Calculated properties

Compound	Space group	Functional	Result
trigonal cadmium tin sulfide CdSnS2	No. 156	PBEsol	volume of the unit cell (Z = 2) 224.4 Å³
β-lead monoxide	No. 57	rVV10	unit cell volume (8 atoms) 159.7 Å³
monoclinic AuCu2Sn3 intermetallic	No. 12	PBEsol	conventional cell volume (24 atoms) 472.4 Å³
Ti2C	P-62m	r2SCAN	unit cell volume 104.3 Å³; number of atoms in the cell 9; volume per atom 11.59 Å³
tetragonal MgAgCu intermetallic	No. 129	r2SCAN+SOC	unit cell volume (6 atoms) 94.75 Å³
cubic tantalum monocarbide	-	SCAN	unit cell volume 87.88 Å³; number of formula units Z 4
orthorhombic BaAcAl6 intermetallic	No. 51	r2SCAN	unit cell volume 402.7 Å³; number of formula units Z 2
rock-salt SrO	Fm-3m	MACE-MPA-0 (machine-learned potential)	cell volume V 140.4 Å³; number of atoms in the cell 8; volume per atom 17.55 Å³
AuSn	P21/m	r2SCAN	unit cell volume (4 atoms) 88.87 Å³; volume per atom 22.22 Å³
triclinic silver hafnium zirconium oxide AgHf14ZrO32	No. 1	r2SCAN	unit cell volume 555.8 Å³; number of formula units Z 1; volume per atom 11.58 Å³
LTT La2NiO4	-	r2SCAN	volume of the conventional unit cell 379.4 Å³; number of formula units Z 4
C40 chromium disilicide	No. 180	PET-OMat-S (machine-learned potential)	volume of the unit cell 106.9 Å³; number of atoms in the cell 9; volume per atom 11.87 Å³
trigonal magnesium aluminum oxide MgAl3O	No. 156	r2SCAN	cell volume 1082 Å³; number of formula units Z 16
orthorhombic Al2Ga2SbAs3	No. 35	r2SCAN	unit cell volume 389.6 Å³; number of atoms in the cell 16
orthorhombic indium gallium telluride InGaTe2	No. 62	r2SCAN+rVV10	unit cell volume 1055 Å³; number of formula units Z 8; volume per atom 32.96 Å³
GeSi4C4Sn	P3m1	LDA	volume of the unit cell 127.9 Å³; number of formula units Z 1
MnPd4Pt4	I4/mmm	r2SCAN	cell volume V (Z = 2) 270.4 Å³
monoclinic yttrium thorium boride YThB5	No. 14	r2SCAN	unit cell volume 362.9 Å³; number of atoms in the cell 28
monoclinic Ge3Hg3Se5Te	No. 12	r2SCAN	unit-cell volume 569.5 Å³; number of formula units Z 2; volume per atom 23.73 Å³
rhombohedral Na8SnSi6O18	No. 166	r2SCAN	unit cell volume (hexagonal axes) 1189 Å³; number of formula units Z 3
orthorhombic lead aluminum tin oxide PbAl2SnO6	No. 38	SevenNet-l3i5 (machine-learned potential)	volume of the unit cell 234.4 Å³; number of formula units Z 2
tetragonal Cs3RbCa4As2Sb2	No. 107	SevenNet-0+D3(BJ) (machine-learned potential)	unit cell volume 923.6 Å³; number of atoms in the cell 24
orthorhombic LaZn2GaAl intermetallic	No. 44	MACE-MPA-0 (machine-learned potential)	conventional cell volume (Z = 2) 201.2 Å³
tetragonal titania	No. 139	r2SCAN	cell volume (Z = 8) 284.4 Å³; volume per atom 11.85 Å³
triclinic SrBO3	No. 1	LDA	unit cell volume (Z = 2) 129.4 Å³
tetragonal hafnium niobium tin oxide HfNb2SnO8	No. 115	MACE-MPA-0 (machine-learned potential)	unit-cell volume 141.7 Å³; number of atoms in the cell 12
Ba2AlTaO6	P4/mmm	PBEsol	conventional cell volume 127.1 Å³; number of formula units Z 1; volume per atom 12.71 Å³
monoclinic rubidium chromium selenide RbCrSe2	No. 15	PBEsol	cell volume (Z = 4) 455.4 Å³
double perovskite Sr2CaWO6	No. 14	HSE06	unit cell volume (20 atoms) 276.8 Å³
orthorhombic Y3CuSn2 intermetallic	No. 62	r2SCAN	volume of the unit cell 623.5 Å³; number of formula units Z 4
tetragonal thallium nickel fluoride Tl2NiF4	No. 139	r2SCAN+U	cell volume 230.6 Å³; number of atoms in the cell 14
rhombohedral ordered Sn2.5Si0.5Pb2	No. 160	PBEsol+D3(BJ)	volume of the unit cell (hexagonal axes) 1034 Å³; number of atoms in the cell 30